DFT results

Formula	Symmetry	Case	Theory	Ru IS vs. Ru metal [mm/s]	Ru Mössbauer quadrupole coupling constant e²qQ [mm/s]	zz component of the Ru electric-field-gradient tensor in its principal axis system [×10²¹ V/m²]	EFG asymmetry parameter η at the Ru site
Pt<sub>4</sub>RuSc<sub>5</sub>	#123	99Ru Mössbauer spectrum	DFT (r2SCAN)	-0.12	0.37	4.81	0.00
Al<sub>3</sub>Ru<sub>4</sub>W	#139	99Ru Mössbauer spectrum	DFT (r2SCAN)	-0.31	0.15	1.99	0.77